crystal & symmetry & case & theory & result \\
\hline
Li$_2$Hg$_2$GeTe$_5$ & No. 1 & - & r²SCAN & density 5.78 g/cm³; E$_{hull}$ (compound itself excluded from the hull) 13 meV/atom; energy of cohesion 2.38 eV/atom \\
Lu2NiSn6 & Cmmm & no spin & r²SCAN+rVV10 & density 9.00 g/cm³; energy of cohesion 4.32 eV/atom; N(E$_F$) 0.304 per eV per atom \\
RbAuTe & Pmma & - & r²SCAN+rVV10 & density 6.41 g/cm³; E$_{hull}$ (compound itself excluded from the hull) -52 meV/atom; energy of cohesion 3.12 eV/atom \\
half-Heusler HfRhSb & No. 216 & - & r²SCAN & density 10.89 g/cm³; energy of cohesion 5.84 eV/atom \\